Calculated properties

r2SCAN+rVV10 predicts that Cs2Rb4SbP in R-3m has a density of 4.01 g cm⁻³, a decomposition energy ΔE$_{d}$ (compound minus competing phases) of 8 meV/atom and a cohesive energy of 1.84 eV per atom.
r2SCAN predicts that CrSi$_{2}$P$_{2}$Br$_{2}$ in Cm has a density of 3.31 g cm⁻³, a decomposition energy ΔE$_{d}$ (compound minus competing phases) of 56 meV/atom and a cohesive energy of 3.68 eV per atom.
r2SCAN predicts that SmPrO$_{2}$Te in P4/nmm has a density of 7.07 g cm⁻³ and a decomposition energy ΔE$_{d}$ (compound minus competing phases) of 3 meV/atom.
r2SCAN predicts that rocksaline MoMgN$_{2}$ has a density of 6.39 g cm⁻³ and a cohesive energy of 5.30 eV per atom.